Calculations on Sc3Ni2Si4 in Pnma with r²SCAN yield a partial DOS of Sc 3d states at E_F per eV and Sc atom of 0.53, a partial DOS of Ni 3d states at E_F per eV and Ni atom of 0.39 and a partial DOS of Si 3p states at E_F per eV and Si atom of 0.18.
With HSE, we obtain for K3TaO4 in I-42m a calculated bandgap energy of 4.98 eV.
Calculations on Ni2AgZn3 in P4/mmm with r²SCAN yield a real part of the dielectric function at 633 nm of -9.2 and an imaginary relative permittivity (2nk) at 633 nm of 11.
Calculations on Mg2CoSi2 in C2/m with r²SCAN yield an average Bader charge of Mg of 1.60 e, an average Bader charge of Co of -1.04 e and an average Bader charge of Si of -1.08 e.
With HSE, we obtain for Ba2SiSe5 in Cm a calculated bandgap energy of 1.75 eV.
With r²SCAN, we obtain for RbPtF6 in P-1 an E_hull of 0.0 meV atom⁻¹, a cohesive energy per atom of 3.40 eV/atom, a ρ_calc of 5.23 g/cm³ and a formation enthalpy with spin-orbit coupling of -1.983 eV/atom.
With r²SCAN, we obtain for La2PdAg in Amm2 a calculated bandgap energy of 0.00 eV.
With r²SCAN, we obtain for Eu(OH)Cl in P63mc a B/G of 2.24, a P-wave velocity V_P of 3.74 km/s, a shear wave velocity of 1.98 km/s, a Debye velocity of 2.21 km/s, a Θ_D of 252 K and a minimum phonon thermal conductivity of 0.62 W/mK.
Calculations on Fe3Pd in P4/mmm with r²SCAN yield a volume scaling exponent of the magnetic moment of 0.39 and an inverse volume compressibility of 175 GPa.
Calculations on Ca2ZnAl7 in P-4m2 with r²SCAN yield a partial DOS of Ca 3d states at E_F per eV and Ca atom of 0.19, a partial DOS of Zn 3d states at E_F per eV and Zn atom of 0.009 and a partial DOS of Al 3p states at E_F per eV and Al atom of 0.18.
Calculations on the (011) surface of Ba2Cd(HPO4)2(H2PO4)2 in P21/c (ending in BaHO2 over HO, from the bulk band edges) with r²SCAN yield a CBM depth below vacuum of 1.50 eV.
Calculations on ZnGeAs2(110) with a CuBr(110) overlayer with HSE (remark: this method missed its lab check) yield a valence band offset E_v(CuBr) − E_v(ZnGeAs2) of -0.38 eV and a conduction band offset E_c(CuBr) − E_c(ZnGeAs2) of 0.75 eV.